Simulation summary

| crystal | symmetry | functional | remark | result |
|---|---|---|---|---|
| CsIn3Te4 | C2/c, monoclinic | r²SCAN+rVV10 | - | unit cell volume 2625 Å³; number of formula units Z 8; volume per atom 41.02 Å³ |
| Mo2C | Pnnm | r²SCAN | - | unit cell volume (6 atoms) 74.34 Å³; volume per atom 12.39 Å³ |
| Mn3Ge4S3Se4 | R3m, rhombohedral | SevenNet-l3i5 (machine-learned potential) | not the ground state | unit-cell volume (hexagonal axes) 866.8 Å³; number of atoms in the cell 42 |
| LuRu2GeSi | Fmm2, orthorhombic | HISS+SOC | - | cell volume (Z = 4) 328.2 Å³; volume per atom 16.41 Å³ |
| AgZn5 | P-62m, hexagonal | GGA-PBEsol | - | volume of the unit cell (6 atoms) 85.59 Å³ |
| Rh3Sn | I4/mmm | GGA-PBEsol | - | cell volume V 119.0 Å³; number of formula units Z 2 |
| Ti4Pt3CoSi8 | Pm | PET-OMat-S (machine-learned potential) | - | volume of the conventional unit cell 244.7 Å³; number of atoms in the cell 16 |
| MnCo2Cu4Pt | Fmm2, orthorhombic | GGA-PBEsol | - | volume of the unit cell 381.9 Å³; number of atoms in the cell 32 |
| chalcopyrite BeGeAs2 | - | r²SCAN | - | volume of the conventional unit cell 316.4 Å³; number of formula units Z 4; volume per atom 19.78 Å³ |
| ZrSnO4 | C2/m, monoclinic | HSE | - | conventional cell volume (24 atoms) 345.0 Å³ |
| ordered Ga0.75Al0.25As0.25Sb0.25P0.5 | Pmm2, orthorhombic | HISS+SOC | - | unit cell volume (8 atoms) 180.5 Å³ |
| CsLaS2 | R3m, rhombohedral | MACE-MPA-0 (machine-learned potential) | - | conventional cell volume (hexagonal axes, Z = 3) 399.6 Å³ |
| Mo5Pt3 | Cmmm | HSE03 | - | volume of the unit cell (Z = 2) 241.3 Å³; volume per atom 15.08 Å³ |
| Sr2AgScO4 | P21/c, monoclinic | r²SCAN | - | volume of the unit cell 267.7 Å³; number of atoms in the cell 16 |
| Y2AuZn | P4/mmm | r²SCAN | - | volume of the conventional unit cell (4 atoms) 91.02 Å³ |
| CoCuSn4 | P4/mmm | r²SCAN | - | cell volume V (6 atoms) 123.4 Å³ |